First-principles data

Calculations on In₃VF₆ [#58] with r2SCAN+U yield a unit cell volume (Z = 2) of 365.8 Å³. With PET-MAD-S 1.6 (machine-learned potential), we obtain for Cu₂CdSnS₂Se₂ [#38] a unit-cell volume of 730.7 Å³ and a number of formula units Z of 4.